Calculated properties

* Pt$_4$CaAs$_6$ (space group C2/c, #15): r²SCAN nearest-neighbour spacing d(As–As) 2.41 Å, minimum Pt–As interatomic distance 2.44 Å, minimum Ca–Pt interatomic distance 2.93 Å